formula & symmetry & functional & result \\
\hline
IrPt$_6$Zn & C2/m & r2SCAN & nearest-neighbour bond length d(Pt–Zn) 2.73 angstrom; nearest-neighbour bond length d(Ir–Pt) 2.75 angstrom; shortest Pt–Pt distance 2.75 angstrom \\
FeNiPt$_3$ & C2/c & r2SCAN & nearest-neighbour bond length d(Fe–Pt) 2.63 angstrom; nearest-neighbour bond length d(Ni–Pt) 2.63 angstrom \\
W3MoFe8 & P3m1 & r2SCAN & shortest Fe–Fe distance 2.35 angstrom; nearest-neighbour bond length d(W–Fe) 2.77 angstrom; nearest-neighbour bond length d(Mo–Fe) 2.78 angstrom \\
La3NiSn & P63/mmc & r2SCAN & nearest-neighbour bond length d(La–Ni) 2.79 angstrom; nearest-neighbour bond length d(La–Sn) 3.50 angstrom \\
CrAu5 & Cm & r2SCAN & nearest-neighbour bond length d(Cr–Au) 2.81 angstrom; shortest Au–Au distance 2.85 angstrom \\
L21 Pd$_2$TiSn & - & r2SCAN & nearest-neighbour bond length d(Pd–Sn) 2.78 angstrom; nearest-neighbour bond length d(Pd–Ti) 2.78 angstrom \\
LiTiNiAl & F-43m & r2SCAN & nearest-neighbour bond length d(Li–Al) 2.55 angstrom; nearest-neighbour bond length d(Li–Ti) 2.55 angstrom; nearest-neighbour bond length d(Ti–Ni) 2.55 angstrom \\
ordered Zn$_3$In$_{0.25}$Ga$_{1.75}$ & R$\bar{3}$m & r2SCAN & nearest-neighbour bond length d(Zn–Ga) 2.57 angstrom; shortest Zn–Zn distance 2.57 angstrom; shortest Ga–Ga distance 2.96 angstrom; nearest-neighbour bond length d(In–Ga) 3.14 angstrom \\
Zr$_4$MoIn$_3$ & P4/mmm & r2SCAN & nearest-neighbour bond length d(Zr–Mo) 2.84 angstrom; nearest-neighbour bond length d(Zr–In) 3.09 angstrom \\
K$_2$SrBe$_2$F$_8$ & R$\bar{3}$m & r2SCAN & nearest-neighbour bond length d(Be–F) 1.54 angstrom; nearest-neighbour bond length d(Sr–F) 2.52 angstrom; nearest-neighbour bond length d(K–F) 2.56 angstrom \\
Ti$_5$Fe$_4$Co & P4/mmm & r2SCAN & nearest-neighbour bond length d(Ti–Fe) 2.55 angstrom; nearest-neighbour bond length d(Ti–Co) 2.59 angstrom \\
Sc4GaCSb & Cmcm & r2SCAN & nearest-neighbour bond length d(Sc–C) 2.20 angstrom; nearest-neighbour bond length d(Sc–Ga) 2.93 angstrom; nearest-neighbour bond length d(Sc–Sb) 2.94 angstrom \\
CaAu$_3$Sn$_2$ & C2/m & r2SCAN & nearest-neighbour bond length d(Au–Sn) 2.69 angstrom; nearest-neighbour bond length d(Ca–Au) 3.18 angstrom \\
Y5Ge3O & P63/mcm & r2SCAN & nearest-neighbour bond length d(Y–O) 2.50 angstrom; nearest-neighbour bond length d(Y–Ge) 2.92 angstrom \\
VNiAu & I4mm & r2SCAN & nearest-neighbour bond length d(V–Ni) 2.53 angstrom; nearest-neighbour bond length d(V–Au) 2.65 angstrom \\
C$_{12}$H$_7$Cl$_3$ & Cc & r2SCAN+rVV10 & nearest-neighbour bond length d(C–H) 1.08 angstrom; shortest C–C distance 1.38 angstrom; nearest-neighbour bond length d(C–Cl) 1.73 angstrom \\
Fe$_2$Ni$_2$Pd$_3$ & C2/m & r2SCAN & nearest-neighbour bond length d(Fe–Ni) 2.42 angstrom; nearest-neighbour bond length d(Fe–Pd) 2.57 angstrom; nearest-neighbour bond length d(Ni–Pd) 2.58 angstrom \\
Fe$_5$Zn & Cmmm & r2SCAN & shortest Fe–Fe distance 2.44 angstrom; nearest-neighbour bond length d(Fe–Zn) 2.51 angstrom \\
Cs$_2$OsO$_2$F$_4$ & I4/mmm & r2SCAN & nearest-neighbour bond length d(Os–O) 1.74 angstrom; nearest-neighbour bond length d(Os–F) 1.98 angstrom; nearest-neighbour bond length d(Cs–F) 3.20 angstrom \\
Y$_2$RhGa$_8$ & P4/mmm & r2SCAN & nearest-neighbour bond length d(Rh–Ga) 2.52 angstrom; shortest Ga–Ga distance 2.69 angstrom; nearest-neighbour bond length d(Y–Ga) 2.98 angstrom \\
SrPdZn$_2$Si & Imm2 & r2SCAN & nearest-neighbour bond length d(Pd–Si) 2.45 angstrom; nearest-neighbour bond length d(Zn–Si) 2.47 angstrom; nearest-neighbour bond length d(Sr–Pd) 3.24 angstrom \\
Mo3NiPtN & P213 & r2SCAN & nearest-neighbour bond length d(Mo–N) 2.09 angstrom; nearest-neighbour bond length d(Ni–Pt) 2.52 angstrom \\
Mg$_3$Ir$_2$P$_2$ & Cmcm & r2SCAN & nearest-neighbour bond length d(Ir–P) 2.28 angstrom; nearest-neighbour bond length d(Mg–Ir) 2.72 angstrom; nearest-neighbour bond length d(Mg–P) 2.73 angstrom \\
Ba$_3$Au$_4$In$_4$ & I$\bar{4}$3m & r2SCAN & nearest-neighbour bond length d(Au–In) 2.68 angstrom; nearest-neighbour bond length d(Ba–Au) 3.54 angstrom \\
Fe17InO24 & Imm2 & r2SCAN+U & nearest-neighbour bond length d(Fe–O) 1.87 angstrom; nearest-neighbour bond length d(In–O) 2.05 angstrom \\
Eu$_2$BiH & P4/nmm & r2SCAN+rVV10 & nearest-neighbour bond length d(Eu–H) 2.40 angstrom; nearest-neighbour bond length d(Bi–H) 3.29 angstrom \\
La$_2$Cu$_3$ZnAl$_4$ & P$\bar{4}$m2 & r2SCAN & nearest-neighbour bond length d(Cu–Al) 2.48 angstrom; nearest-neighbour bond length d(Zn–Al) 2.54 angstrom; nearest-neighbour bond length d(La–Al) 3.26 angstrom \\
tetragonal Heusler Rh$_2$FeSn & - & r2SCAN & nearest-neighbour bond length d(Rh–Fe) 2.71 angstrom; nearest-neighbour bond length d(Rh–Sn) 2.71 angstrom \\
Li5GaS4 & P21/m & r2SCAN & nearest-neighbour bond length d(Ga–S) 2.27 angstrom; nearest-neighbour bond length d(Li–S) 2.38 angstrom \\
K$_2$AgAuTe$_2$ & P$\bar{6}$m2 & r2SCAN+rVV10 & nearest-neighbour bond length d(Ag–Te) 2.73 angstrom; nearest-neighbour bond length d(Au–Te) 2.73 angstrom; nearest-neighbour bond length d(K–Te) 3.61 angstrom \\
Ca$_3$EuI$_8$ & R$\bar{3}$m & r2SCAN+rVV10 & nearest-neighbour bond length d(Ca–I) 3.13 angstrom; nearest-neighbour bond length d(Eu–I) 3.22 angstrom \\
Ti$_3$NbPt$_{12}$ & P4/mmm & r2SCAN & nearest-neighbour bond length d(Ti–Pt) 2.75 angstrom; nearest-neighbour bond length d(Nb–Pt) 2.78 angstrom; shortest Pt–Pt distance 2.78 angstrom \\